| Compound | Space group | System | Method | Atomic volume [Å3/atom] |
|---|---|---|---|---|
| FrCu2Cl3 | No. 63 | - | r²SCAN+rVV10 | 25.2 |
| WFe3Si2 | No. 123 | +1.5% uniaxial strain along [100] | HSE12 | 10.9 |